[DFT-r2SCAN] ThRh₂ in P6₃/mmc, #194: unit-cell volume (Z = 2) = 113.6 Å³